Calculated properties

Fe2LaSrO6 in Fm-3m, no. 225 by M06-SX (remark: another spin order may be lower) => net moment per formula unit 9.00 μB
Fe2KAs2 in I4/mmm, no. 139 by DFT (LDA) (remark: other calculations of this phase find no net moment) => net moment per formula unit 1.34 μB